Calculated properties

Al3Fe4Ti2 (space group R-3m, rhombohedral) by DFT-PBEsol (remark: the magnetic order is undecided) => magnetic moment 0.36 μB/atom